First-principles data

Compound  Space group  Functional  r²SCAN bandgap excluding SOC [eV]
triclinic C₂₆H₃₄O₈  P1  r2SCAN meta-GGA  3.15
tetragonal K₂HgTiS₄  I4̄  r2SCAN meta-GGA  1.35
orthorhombic LaMg₃As₃  Pnma  r2SCAN meta-GGA  0.78
tetragonal Cs₂CaCdP₂  P4̄m2  r2SCAN meta-GGA  1.45
orthorhombic Ba₅TaN₅  Pbcm  r2SCAN meta-GGA  1.36
TlAg2InBr6  R3  r2SCAN meta-GGA  1.94
rhombohedral CdZnTeSe  R3m  r2SCAN meta-GGA  1.22
pyrochlore-type lanthanum zirconium oxide  -  r2SCAN meta-GGA  4.56
monoclinic scandium dioxide (ScO₂)  C2/m  r2SCAN meta-GGA  3.93
Rb3InI4  Cmmm  r2SCAN meta-GGA  3.31
rhombohedral NaSn₃SbTe₅  R3m  r2SCAN meta-GGA  0.20
C10H8N2O4  C2/c  r2SCAN meta-GGA  2.77
orthorhombic Rb₅SbS₄Br₂  Amm2  r2SCAN meta-GGA  2.79
monoclinic Na₃AcBi₂Se₆  C2/m  r2SCAN meta-GGA  2.40
Li-exchanged natrolite (Li₂Al₂Si₃O₁₀·2H₂O)  -  r2SCAN meta-GGA  5.55
monoclinic CdInF₅  C2/c  r2SCAN meta-GGA  4.08